1. CrCa₂AsO₆ [P2₁/m, no. 11]: r²SCAN+U (remark: without LO-TO splitting) highest zone-center phonon frequency 780 cm⁻¹
2. IrYSi [Pnma, no. 62]: r²SCAN+rVV10 density 9.64 g/cm³, energy above competing phases -27 meV/atom, cohesive energy 6.73 eV/atom, states at Fermi level 0.33 per eV per atom